| compound | space group | system | functional | remark | result |
|---|---|---|---|---|---|
| zinc-blende GaAs | F-43m | defect pair of an As monovacancy and a Se-on-As substitution | HSE06 hybrid DFT | Se_As–v_As(-2) can rearrange into a lower defect; Se_As–v_As can rearrange into a lower defect; v_As can rearrange into a lower defect | E<sub>b</sub> for Fermi energy at the conduction band edge (energy released on pairing) 0.73 eV |
| monoclinic ZrO2 | P21/c | Ge on Zr's site next to a vacancy of Zr | HSE06 hybrid DFT | Ge_Zr–v_Zr(-6) may not be converged; v_Zr can rearrange into a lower defect | E<sub>b</sub> for Fermi energy at the conduction band edge (energy released on pairing) -0.72 eV |
| wurtzite GaN | P6<sub>3</sub>mc | defect pair of a Cd-on-Ga substitution and a Cd-on-Ga substitution | HSE06 hybrid DFT | - | E<sub>b</sub> for Fermi energy at the valence band edge (energy released on pairing) 0.26 eV; E<sub>b</sub> for Fermi energy at mid-gap (energy released on pairing) -0.56 eV; E<sub>b</sub> for Fermi energy at the conduction band edge (energy released on pairing) -0.56 eV; E<sub>b</sub> for neutral defects (energy released on pairing) 0.21 eV |
| rhombohedral LaAlO<sub>3</sub> | - | defect pair of an O monovacancy and a Mg-on-Al substitution | r2SCAN meta-GGA | a level of Mg_Al–v_O may be missing | E<sub>b</sub> for Mg<sub>Al</sub><sup>1-</sup> + V<sub>O</sub><sup>2+</sup> ⇌ (Mg<sub>Al</sub>–V<sub>O</sub>)<sup>1+</sup> (energy released on pairing) 0.44 eV; E<sub>b</sub> for Mg<sub>Al</sub><sup>1-</sup> + V<sub>O</sub><sup>1+</sup> ⇌ (Mg<sub>Al</sub>–V<sub>O</sub>)<sup>0</sup> (energy released on pairing) 0.33 eV; E<sub>b</sub> for Mg<sub>Al</sub><sup>1-</sup> + V<sub>O</sub><sup>0</sup> ⇌ (Mg<sub>Al</sub>–V<sub>O</sub>)<sup>1-</sup> (energy released on pairing) 0.12 eV |
| HfZrO<sub>4</sub> | Pc | defect pair of a Mg-on-Hf substitution and a La-on-Zr substitution, an ordered alloy | HSE06 hybrid DFT | the host may rearrange around La_Zr–Mg_Hf(-1); the host may rearrange around Mg_Hf(0) | E<sub>b</sub> for La<sub>Zr</sub><sup>1-</sup> + Mg<sub>Hf</sub><sup>0</sup> ⇌ (La<sub>Zr</sub>–Mg<sub>Hf</sub>)<sup>1-</sup> (energy released on pairing) 1.04 eV |
| diamond cubic Si | Fd-3m | defect pair of a Mn interstitial defect and Au at a substitutional site | r2SCAN meta-GGA | - | E<sub>b</sub> for Au<sub>Si</sub><sup>0</sup> + Mn<sub>i</sub><sup>1+</sup> ⇌ (Au<sub>Si</sub>–Mn<sub>i</sub>)<sup>1+</sup> (energy released on pairing) 1.26 eV; E<sub>b</sub> for Au<sub>Si</sub><sup>1-</sup> + Mn<sub>i</sub><sup>1+</sup> ⇌ (Au<sub>Si</sub>–Mn<sub>i</sub>)<sup>0</sup> (energy released on pairing) 1.46 eV; E<sub>b</sub> for Au<sub>Si</sub><sup>1-</sup> + Mn<sub>i</sub><sup>0</sup> ⇌ (Au<sub>Si</sub>–Mn<sub>i</sub>)<sup>1-</sup> (energy released on pairing) 1.28 eV |
| monoclinic HfO<sub>2</sub> | P2<sub>1</sub>/c | defect pair of an O monovacancy and a S-on-O substitution | HSE06 hybrid DFT | S_O–v_O(+6) is lower with its parts further apart; S_O–v_O(+6) has rearranged away from the named sites; S_O–v_O(+6) may not be converged; the host may rearrange around S_O–v_O(+6); a level of S_O–v_O may be missing | E<sub>b</sub> for S<sub>O</sub><sup>4+</sup> + V<sub>O</sub><sup>2+</sup> ⇌ (S<sub>O</sub>–V<sub>O</sub>)<sup>6+</sup> (energy released on pairing) -1.06 eV |
| alpha-Ge | - | defect pair of S at a substitutional site and As at a substitutional site | r2SCAN meta-GGA | - | E<sub>b</sub> for As<sub>Ge</sub><sup>1+</sup> + S<sub>Ge</sub><sup>0</sup> ⇌ (As<sub>Ge</sub>–S<sub>Ge</sub>)<sup>1+</sup> (energy released on pairing) 0.95 eV |
| zinc-blende InP | F-43m | O on P's site next to interstitial H | HSE06 hybrid DFT | O_P–H_i(0) has rearranged away from the named sites | E<sub>b</sub> for O<sub>P</sub><sup>0</sup> + H<sub>i</sub><sup>1+</sup> + e⁻ ⇌ (O<sub>P</sub>–H<sub>i</sub>)<sup>0</sup> (energy released on pairing) 1.69 eV |
| sphalerite-type CdTe | - | defect pair of a Na-on-Cd substitution and a Na-on-Cd substitution | HSE06 hybrid DFT | - | E<sub>b</sub> for Fermi energy at mid-gap (energy released on pairing) -0.33 eV; E<sub>b</sub> for Fermi energy at the conduction band edge (energy released on pairing) -0.33 eV |
| alpha-Al<sub>2</sub>O<sub>3</sub> | - | defect pair of a Si-on-Al substitution and a N-on-O substitution | HSE06 hybrid DFT | some electrons of Si_Al(-3) may be the host's own | E<sub>b</sub> for Fermi energy at the conduction band edge (energy released on pairing) 0.01 eV |
| zinc-blende GaP | F-43m | Mg on Ga's site next to N on P's site | HSE06 hybrid DFT | - | E<sub>b</sub> for Fermi energy at the valence band edge (energy released on pairing) 0.77 eV; E<sub>b</sub> for Fermi energy at mid-gap (energy released on pairing) 0.77 eV; E<sub>b</sub> for Fermi energy at the conduction band edge (energy released on pairing) 0.77 eV; E<sub>b</sub> for neutral defects (energy released on pairing) 0.77 eV |
| alpha-quartz GeO<sub>2</sub> | P3<sub>1</sub>21 | defect pair of an Y-on-Ge substitution and a N-on-O substitution | PBE0 | N_O–Y_Ge can rearrange into a lower defect; the host may rearrange around N_O–Y_Ge(+2); the host may rearrange around N_O(+2); Y_Ge can rearrange into a lower defect | E<sub>b</sub> for N<sub>O</sub><sup>2+</sup> + Y<sub>Ge</sub><sup>0</sup> ⇌ (N<sub>O</sub>–Y<sub>Ge</sub>)<sup>2+</sup> (energy released on pairing) 3.46 eV |
| wurtzite AlN | - | defect pair of a H interstitial defect and a H interstitial defect | HSE06 hybrid DFT | - | E<sub>b</sub> for H<sub>i</sub><sup>1+</sup> + H<sub>i</sub><sup>1+</sup> ⇌ (H<sub>i</sub>–H<sub>i</sub>)<sup>2+</sup> (energy released on pairing) -0.28 eV; E<sub>b</sub> for H<sub>i</sub><sup>1-</sup> + H<sub>i</sub><sup>1+</sup> ⇌ (H<sub>i</sub>–H<sub>i</sub>)<sup>0</sup> (energy released on pairing) 1.60 eV; E<sub>b</sub> for H<sub>i</sub><sup>1-</sup> + H<sub>i</sub><sup>1-</sup> ⇌ (H<sub>i</sub>–H<sub>i</sub>)<sup>2-</sup> (energy released on pairing) -0.36 eV |
| periclase (MgO) | - | defect pair of a H interstitial defect and an Al-on-Mg substitution | PBE0 | - | E<sub>b</sub> for Al<sub>Mg</sub><sup>1+</sup> + H<sub>i</sub><sup>1+</sup> ⇌ (Al<sub>Mg</sub>–H<sub>i</sub>)<sup>2+</sup> (energy released on pairing) -0.32 eV; E<sub>b</sub> for Al<sub>Mg</sub><sup>1+</sup> + H<sub>i</sub><sup>1-</sup> ⇌ (Al<sub>Mg</sub>–H<sub>i</sub>)<sup>0</sup> (energy released on pairing) 0.71 eV |
| cubic Y<sub>2</sub>O<sub>3</sub> | - | defect pair of an Y monovacancy and a Ge-on-Y substitution | r2SCAN meta-GGA | - | E<sub>b</sub> for Ge<sub>Y</sub><sup>1+</sup> + V<sub>Y</sub><sup>3-</sup> ⇌ (Ge<sub>Y</sub>–V<sub>Y</sub>)<sup>2-</sup> (energy released on pairing) 1.26 eV |
| anatase TiO2 | I41/amd | Nb on Ti's site next to a vacancy of O | HSE06 hybrid DFT | - | E<sub>b</sub> for Nb<sub>Ti</sub><sup>1+</sup> + V<sub>O</sub><sup>2+</sup> ⇌ (Nb<sub>Ti</sub>–V<sub>O</sub>)<sup>3+</sup> (energy released on pairing) -0.45 eV |
| beta-Si3N4 | P63/m | C on Si's site next to a vacancy of Si | PBE0 | C_Si–v_Si(+1) can rearrange into a lower defect; the host may rearrange around C_Si–v_Si(+1); C_Si–v_Si can rearrange into a lower defect; v_Si can rearrange into a lower defect | E<sub>b</sub> for C<sub>Si</sub><sup>1+</sup> + V<sub>Si</sub><sup>0</sup> ⇌ (C<sub>Si</sub>–V<sub>Si</sub>)<sup>1+</sup> (energy released on pairing) 2.77 eV |
| wurtzite BeO | P6<sub>3</sub>mc | defect pair of a H interstitial defect and a F-on-O substitution | r2SCAN meta-GGA | some electrons of F_O–H_i(-4) may be the host's own; F_O–H_i(-4) may not be converged; some electrons of F_O(-3) may be the host's own | E<sub>b</sub> for F<sub>O</sub><sup>3-</sup> + H<sub>i</sub><sup>1-</sup> ⇌ (F<sub>O</sub>–H<sub>i</sub>)<sup>4-</sup> (energy released on pairing) -0.15 eV |
| zinc-blende ZnS | F-43m | defect pair of a Cl-on-S substitution and a Cl-on-S substitution | HSE06 hybrid DFT | - | E<sub>b</sub> for Fermi energy at the valence band edge (energy released on pairing) -0.44 eV; E<sub>b</sub> for Fermi energy at mid-gap (energy released on pairing) -0.44 eV |
| ZrSiO<sub>4</sub> | I4<sub>1</sub>/amd | defect pair of a H interstitial defect and a F-on-O substitution | PBE0 | the host may rearrange around F_O(-1) | E<sub>b</sub> for F<sub>O</sub><sup>1-</sup> + H<sub>i</sub><sup>1-</sup> ⇌ (F<sub>O</sub>–H<sub>i</sub>)<sup>2-</sup> (energy released on pairing) -0.06 eV |
| hexagonal La<sub>2</sub>O<sub>3</sub> | P-3m1 | defect pair of an O monovacancy and a N-on-O substitution | HSE06 hybrid DFT | N_O–v_O(+7) has rearranged away from the named sites; N_O–v_O(+7) may not be converged; the host may rearrange around N_O(+5); N_O(+5) may not be converged; a level of N_O–v_O may be missing | E<sub>b</sub> for N<sub>O</sub><sup>5+</sup> + V<sub>O</sub><sup>2+</sup> ⇌ (N<sub>O</sub>–V<sub>O</sub>)<sup>7+</sup> (energy released on pairing) -0.87 eV |
| α-quartz SiO2 | P3221 | Mg on Si's site next to interstitial Na | HSE06 hybrid DFT | the host may rearrange around Na_i(-1) | E<sub>b</sub> for Fermi energy at the conduction band edge (energy released on pairing) 0.40 eV |
| hexagonal BN | - | defect pair of a B monovacancy and a C-on-N substitution | HSE06 hybrid DFT | C_N–v_B(+1) can rearrange into a lower defect; C_N–v_B can rearrange into a lower defect; v_B can rearrange into a lower defect | E<sub>b</sub> for C<sub>N</sub><sup>1+</sup> + V<sub>B</sub><sup>0</sup> ⇌ (C<sub>N</sub>–V<sub>B</sub>)<sup>1+</sup> (energy released on pairing) 5.28 eV |
| β-Ga2O3 | C2/m | C on O's site next to interstitial H | HSE06 hybrid DFT | C_O–H_i(+5) may not be converged; the host may rearrange around C_O–H_i(+5); C_O(+5) may not be converged | E<sub>b</sub> for Fermi level at the host's own trapped hole's level (energy released on pairing) -1.65 eV |
| CaF2 | Fm-3m | vacancy of Ca next to interstitial F | HSE06 hybrid DFT | the host may rearrange around v_Ca–F_i(+1); the host may rearrange around v_Ca(+1); a lower state of v_Ca(+1) may be missing | E<sub>b</sub> for V<sub>Ca</sub><sup>1+</sup> + F<sub>i</sub><sup>0</sup> ⇌ (V<sub>Ca</sub>–F<sub>i</sub>)<sup>1+</sup> (energy released on pairing) 0.80 eV |
| bixbyite In<sub>2</sub>O<sub>3</sub> | Ia-3 | defect pair of a Zn-on-In substitution and a Sn-on-In substitution | r2SCAN meta-GGA | - | E<sub>b</sub> for Sn<sub>In</sub><sup>1+</sup> + Zn<sub>In</sub><sup>0</sup> ⇌ (Sn<sub>In</sub>–Zn<sub>In</sub>)<sup>1+</sup> (energy released on pairing) 0.13 eV; E<sub>b</sub> for Sn<sub>In</sub><sup>1+</sup> + Zn<sub>In</sub><sup>1-</sup> ⇌ (Sn<sub>In</sub>–Zn<sub>In</sub>)<sup>0</sup> (energy released on pairing) 0.47 eV |
| 4H-SiC | P6<sub>3</sub>mc | silicon–carbon divacancy | HSE06 hybrid DFT | v_Si(-4) may not be converged; v_Si can rearrange into a lower defect | E<sub>b</sub> for Fermi energy at the conduction band edge (energy released on pairing) 2.54 eV |
| 2H-WSe2 | P63/mmc | N on Se's site next to Nb on W's site | HSE06 hybrid DFT | - | E<sub>b</sub> for Fermi energy at the valence band edge (energy released on pairing) 0.35 eV; E<sub>b</sub> for Fermi energy at mid-gap (energy released on pairing) -0.38 eV; E<sub>b</sub> for Fermi energy at the conduction band edge (energy released on pairing) -0.50 eV; E<sub>b</sub> for neutral defects (energy released on pairing) 0.35 eV |
| zinc-blende SiGe | - | germanium divacancy, an ordered alloy | r2SCAN meta-GGA | v_Ge–v_Ge(0) can rearrange into a lower defect; v_Ge(0) can rearrange into a lower defect | E<sub>b</sub> for V<sub>Ge</sub><sup>0</sup> + V<sub>Ge</sub><sup>0</sup> ⇌ (V<sub>Ge</sub>–V<sub>Ge</sub>)<sup>0</sup> (energy released on pairing) 1.41 eV |
| cubic ZnTe | - | defect pair of a H interstitial defect and a Te monovacancy | HSE06 hybrid DFT | the host may rearrange around v_Te–H_i(-1); v_Te–H_i can rearrange into a lower defect; v_Te can rearrange into a lower defect | E<sub>b</sub> for Fermi energy at the conduction band edge (energy released on pairing) 1.49 eV |
| wurtzite ZnO | P63mc | Si on Zn's site next to a vacancy of O | HSE06 hybrid DFT | Si_Zn–v_O(+4) may not be converged | E<sub>b</sub> for Fermi energy at the valence band edge (energy released on pairing) -1.64 eV; E<sub>b</sub> for Fermi energy at mid-gap (energy released on pairing) -1.64 eV |